{"compound": "Hf2Ti3N4", "space_group": "P-3m1, No. 164", "method": "r2SCAN+DMFT at 600 K, paramagnetic", "DMFT mass enhancement 1/Z": 1.20, "coefficient of the T-linear electronic heat capacity per formula unit in DMFT [mJ/(mol K²)]": 8.7, "max. local √⟨m_z²⟩ (DMFT) [μB]": 1.50, "maximum single-axis long-lived local moment of the paramagnetic phase from DMFT [μB]": 0.10, "charge gap of the paramagnetic DMFT solution [eV]": 0.0}